{"formula": "Cu2I8Pb3", "sg": "C2/m, No. 12", "xc": "r2SCAN+rVV10", "calculated band gap [eV]": 2.25}
{"formula": "NaMnVO4", "sg": "Pnma", "xc": "HSE06 hybrid DFT", "calculated band gap [eV]": 3.57}
{"formula": "IrLiTe2", "sg": "P-3m1, No. 164", "case": "under +2.25% shear between [11-20] and [1-100]", "xc": "HSE06 hybrid DFT", "calculated band gap [eV]": 0.50}
{"formula": "BiBr6LiNa2", "sg": "R3, No. 146", "xc": "r2SCAN meta-GGA", "calculated band gap [eV]": 3.84}
{"formula": "C16H12N2O5", "sg": "P-1, No. 2", "xc": "HSE06 hybrid DFT", "calculated band gap [eV]": 2.17}
{"formula": "Nb2O9P2", "sg": "Cmce, No. 64", "xc": "r2SCAN meta-GGA", "calculated band gap [eV]": 0.96}
{"formula": "NiSe", "case": "(0001) film, about 8 Å thick, with Te for the outermost Se", "xc": "HSE06 hybrid DFT", "calculated band gap [eV]": 0.00}
{"formula": "C7H17NaO10", "sg": "P2_1, No. 4", "xc": "HSE06 hybrid DFT", "calculated band gap [eV]": 6.53}
{"formula": "RhTi3", "sg": "Cmcm, No. 63", "xc": "r2SCAN meta-GGA", "calculated band gap [eV]": 0.00}
{"formula": "HZO", "sg": "P2_1, No. 4", "xc": "HSE06 hybrid DFT", "calculated band gap [eV]": 5.71}
{"formula": "BaBr2O6", "sg": "C2/c, No. 15", "case": "(110) surface plane, 12.3 Å thick film", "xc": "HSE06 hybrid DFT", "calculated band gap [eV]": 5.98}
{"formula": "Cs2P2Se6", "sg": "Immm", "xc": "HSE06 hybrid DFT", "calculated band gap [eV]": 1.81}